Calculated properties

We ran r2SCAN+rVV10 shifted to the HSE06 gap on C28H18N6 in P-1 and found that its ideal solar conversion efficiency of a 0.5 micron thick PV cell without phonon-assisted absorption is 16.4 %.